Computed values

r²SCAN gives the scandium telluride Sc<sub>9</sub>Te<sub>2</sub> (Cmc2<sub>1</sub>) (remark: metallic, and in good metals electrons carry most of the heat) a bulk over shear modulus of 1.70, a longitudinal sound speed of 5.27 km/s, a transverse sound speed of 3.02 km/s, a mean sound speed of 3.36 km/s, a Debye temperature of 347 K and a minimum lattice thermal conductivity of 0.76 W/(m K).